First-principles data

| compound | symmetry | functional | remark | result |
|---|---|---|---|---|
| RbNaZnO2 | C2/c | DFT-PBEsol | - | unit cell volume 313.8 Å³; number of formula units Z 4 |
| GaCuTe₂ | Cm | HSEsol | - | unit cell volume 214.2 Å³; number of formula units Z 2 |
| Al₃ZnMg₃Ge₂ | P6̄2m | PET-MAD-S 1.6 (machine-learned potential) | - | unit cell volume (Z = 1) 160.4 Å³; volume per atom 17.82 Å³ |
| TiRhInO₅ | P2₁/c | DFT-r2SCAN | - | unit cell volume 360.3 Å³; number of atoms in the cell 32 |
| Be₈Cu₃Si | R3m | DFT-r2SCAN | - | unit cell volume (hexagonal axes) 322.9 Å³; number of atoms in the cell 36 |
| Zr₂GeBiTe₂ | P4̄m2 | vdW-DF2 | - | unit cell volume (Z = 1) 165.2 Å³; volume per atom 27.53 Å³ |
| Zn₄HgS₃Se₂ | Imm2 | DFT-PBEsol | - | unit cell volume (20 atoms) 431.2 Å³ |
| GaAlAg₂Mg₂Ba₂ | Pm | DFT-PBEsol | - | unit cell volume (8 atoms) 223.2 Å³ |
| SnBaS₂ | P2₁/c | DFT-PBE | - | unit cell volume (16 atoms) 486.7 Å³; volume per atom 30.42 Å³ |
| BiTeI | P3m1 | rev-vdW-DF2 | - | unit cell volume (3 atoms) 114.9 Å³ |
| AlGa₂Sc₅ | I4/mcm | DFT-r2SCAN | - | unit cell volume (Z = 4) 681.0 Å³ |
| Mo₃W | P2/m | DFT-r2SCAN | - | unit cell volume 62.84 Å³; number of formula units Z 1 |
| PdNa₂C₂ | Fddd | r²SCAN+rVV10 | - | unit cell volume (Z = 8) 711.2 Å³ |
| Mg₆TeSO₁₂ | R3̄ | SevenNet-l3i5 (machine-learned potential) | - | unit cell volume (hexagonal axes) 643.9 Å³; number of formula units Z 3 |
| Mn₂Pd₂Sr₂Si₃Ge | C2 | DFT-HSE06 | doubtful | unit cell volume 386.5 Å³; number of formula units Z 2; volume per atom 19.33 Å³ |
| TaBiPb₂O₆ | Amm2 | SevenNet-0+D3(BJ) (machine-learned potential) | - | unit cell volume (20 atoms) 338.6 Å³; volume per atom 16.93 Å³ |
| CaCuFe2O5 | P21/m | DFT-r2SCAN | - | unit cell volume (18 atoms) 188.8 Å³ |
| OsY₇Br₁₂ | R3̄ | r²SCAN+rVV10 | - | unit cell volume (hexagonal axes, Z = 3) 1844 Å³; volume per atom 30.73 Å³ |
| PbSnSeTe | P6₃mc | BEEF-vdW | - | unit cell volume 343.5 Å³; number of formula units Z 2 |
| Ga₄InAs₄Sb | Cm | PET-OMat-S (machine-learned potential) | - | unit cell volume (20 atoms) 522.4 Å³ |
| Pd7Co | Fm-3m | TM | - | unit cell volume (32 atoms) 458.9 Å³ |
| SrLa4Te5 | C2/m | r²SCAN+rVV10 | - | unit cell volume (Z = 2) 684.6 Å³ |
| NbVO₅ | P1 | PBEsol+U | - | unit cell volume 91.15 Å³; number of formula units Z 1 |
| KHBr₂ | I4/mcm | DFT-HSE06 | - | unit cell volume (16 atoms) 462.1 Å³ |